Computed values

FeSi in F-43m
functional: GGA-PBE
remark: another spin order may be lower
total spin moment per formula unit: 1.17 μB

GdIn4Rh in Pmma, #51
functional: PBE+U
total spin moment per formula unit: 0.00 μB

BiGaZr5 in P63/mmc, #194
functional: r²SCAN
total spin moment per formula unit: 0.00 μB

N3PTi in C2/m, #12
functional: r²SCAN
total spin moment per formula unit: 0.00 μB